## zinc-blende BP in F-43m, carriers: holes
full matrix elements in PBEsol, on HSE06's bands results
mobility of holes computed using the full matrix elements: 1100 cm² V⁻¹ s⁻¹